Calculated properties

r2SCAN meta-GGA run on trigonal TlCaBiF6 [P-31c] finished: Ca–F nearest-neighbor distance = 2.27 Å, Bi–F nearest-neighbor distance = 2.28 Å, Tl–F nearest-neighbor distance = 2.81 Å
r2SCAN meta-GGA run on monoclinic La2Y3Ga4 [P2_1/c] finished: shortest Ga–Ga bond length = 2.63 Å, Y–Ga nearest-neighbor distance = 2.99 Å, La–Ga nearest-neighbor distance = 3.19 Å